First-principles data

Boltzmann equation in r2SCAN+rVV10 gives W2Se3S (P3m1) (temperature: 300) a r²SCAN+rVV10 κ_l,avg at T = 300 K of 47.1 W m⁻¹ K⁻¹, a lattice thermal conductivity along the least conductive direction at 300 K (BTE, r2SCAN) of 1.93 W m⁻¹ K⁻¹, a lattice thermal conductivity anisotropy ratio κ_max/κ_min at 300 K (BTE, r2SCAN) of 36.15, an average phonon broadening relative to mode frequency at 300 K from the BTE with the r2SCAN functional of 0.19 % and an off-diagonal share of the lattice thermal conductivity at 300 K from r2SCAN Boltzmann transport of 0.05 %.